Simulation summary

PBEsol+DMFT predicts that CoTe5 (space group P2/m) has an electronic heat capacity coefficient of 10.260 mJ/(mol K²).
PBEsol+DMFT gives FeCo2S4 (space group C2/m) an electronic heat capacity coefficient of 21.413 mJ/(mol K²).